Computed values

| Crystal | Space group | Functional | Result |
|---|---|---|---|
| CaTl2Bi2 | P6_3/mmc | HSE06 | volume of the conventional unit cell (10 atoms) 364.0 Å³; volume per atom 36.40 Å³ |
| Fe5SnN6 | C2/m | PET-OMat-S (machine-learned potential) | cell volume V 220.6 Å³; number of atoms in the cell 24; volume per atom 9.191 Å³ |
| Y3Ni2Zn9 | Immm | r²SCAN | cell volume (28 atoms) 469.0 Å³ |
| ScHgZnAl | F-43m | HSE06 | volume of the conventional unit cell 294.8 Å³; number of formula units Z 4 |
| Ga4Ge | R-3m | LDA | unit cell volume (hexagonal axes, 45 atoms) 1001 Å³ |
| Bi2Pt | Fm-3m | PBEsol | unit cell volume (Z = 4) 309.6 Å³ |
| B2AsBi | R3m | BEEF-vdW | unit cell volume (hexagonal axes) 422.4 Å³; number of formula units Z 6 |
| cubic SrSi2 | - | PBEsol | conventional cell volume 272.4 Å³; number of formula units Z 4 |
| KNiMoO4F | C2/c | r²SCAN | unit cell volume 460.5 Å³; number of atoms in the cell 32 |
| Ba15MgHf4Ti12O48 | Cm | HSE06 | unit-cell volume 2126 Å³; number of formula units Z 2; volume per atom 13.29 Å³ |
| Ru2VSi | Fm-3m | r2SCAN+D4 | volume of the conventional unit cell (16 atoms) 203.7 Å³ |
| Lu3BC3 | Cmcm | r2SCAN+rVV10 | cell volume (28 atoms) 383.0 Å³ |
| Li2ZnSnO4 | I-4m2 | r²SCAN | volume of the unit cell (16 atoms) 156.8 Å³; volume per atom 9.800 Å³ |
| ordered Ga0.5Al0.5N | Pna2_1 | PET-OMAD-S (machine-learned potential) | volume of the unit cell 174.7 Å³; number of atoms in the cell 16 |
| ScAlB2N4 | P3m1 | rev-vdW-DF2 | unit cell volume 69.39 Å³; number of formula units Z 1; volume per atom 8.673 Å³ |
| Au2CuSiTe4 | I-4 | HSE06 | unit cell volume (Z = 2) 451.2 Å³ |